Simulation summary

Calculations on SrCuPF (#129) with HSE06 hybrid DFT yield a formation energy of -1.84 eV per atom.
With r2SCAN meta-GGA, we obtain for YFe₂Ni (#166) a modulus of rigidity of 46.1 GPa, a modulus of elasticity in tension of 122 GPa, a Poisson's ratio (μ) of 0.32, a theoretical density of 7.00 g/cm³, a bulk modulus (K) of 110 GPa and a universal anisotropy factor A_U of 0.43.
Calculations on La2Cu5Ge3 (Ibam) with r2SCAN meta-GGA yield a partial DOS of La 5d states at E_F per eV and La atom of 0.84, a partial DOS of La 4f states at E_F per eV and La atom of 0.093, a partial DOS of Cu 3d states at E_F per eV and Cu atom of 0.15, a partial DOS of Ge 4s states at E_F per eV and Ge atom of 0.035 and a partial DOS of Ge 4p states at E_F per eV and Ge atom of 0.47.
With HSE06 hybrid DFT, we obtain for CaSeO₄ (#64) a calculated min. direct gap of 6.13 eV and a calculated band gap in the presence of spin-orbit coupling of 5.88 eV.
With r2SCAN meta-GGA, we obtain for BaSrAg2SbAs (C2/m) an atomic volume of 28.2 Å^3/atom.
Calculations on Ag₂CdGeTeSe₃ (#8) with r2SCAN+rVV10 (remark: without LO-TO splitting) yield a highest phonon wavenumber at q = 0 (without LO–TO splitting) of 267 cm⁻¹.
With r2SCAN meta-GGA, we obtain for a neutral Sb vacancy in SrCu2Sb2 (P4/nmm) (site 2b at 0.75 0.25 0.5, Sb-rich) a ΔE_f without atomic relaxation of 0.95 eV and a total magnetic moment change ΔM of 0.0 μB.
Calculations on Cu₉O₂(SeO₃)₄Cl₆ (#1) with r2SCAN+U yield a calculated min. direct gap of 1.55 eV.
Calculations on TlCdVF₆ (#74) with r2SCAN+U yield a V 3d orbital occupancy per atom of 2.9, a vanadium 3d band centre (filled states only, valence band top at zero) of -2.42 eV, a F 2p orbital occupancy per atom of 5.7 and a fluorine 2p band centre (filled states only, valence band top at zero) of -4.75 eV.
Calculations on ZrTi₃C₄ (#47) with HSE06 hybrid DFT yield an atomic volume of 10.8 Å^3/atom.
Calculations on a neutral Rh vacancy in Rh₇B₃ (#186) (Wyckoff position 6c at (0.46, 0.54, 0.51), Rh-rich limit) with r2SCAN meta-GGA yield a ΔE_f without atomic relaxation of 1.49 eV and a total magnetic moment change ΔM of 0.0 μB.
Calculations on C₂₆H₂₀B₂Cl₂N₄O₄ (#2) with r2SCAN+rVV10 shifted to the HSE06 gap yield a calculated absorption onset relative to the band gap of 0.03 eV, a direct optical absorption onset E_onset at 10 μm⁻¹ of 2.91 eV, a linear absorption coefficient (direct transitions, 589 nm) of 1.1 per μm and an ideal solar cell efficiency for a 0.5 μm thick absorber with direct absorption only of 20.6 %.
With r2SCAN+rVV10, we obtain for LiYbBi (#186) a calculated band gap in the presence of spin-orbit coupling of 0.00 eV.
Calculations on BaSr2Pt7B2 (R-3m) with r2SCAN meta-GGA yield a real permittivity ε′ at 633 nm of -5.2 and an imaginary part of the dielectric constant at a wavelength of 633 nm of 15.
With GGA-PBEsol, we obtain for Li₂RaSiS₄ (#121) a compression modulus of 44 GPa.
With HSE06 + spin-orbit coupling, we obtain for CaMg₂Sb₂ (#164) a carrier concentration n = p in the undoped material at 600 K of 5.7e+14 cm^-3 and a carrier concentration n = p in the undoped material at 900 K of 4.8e+16 cm^-3.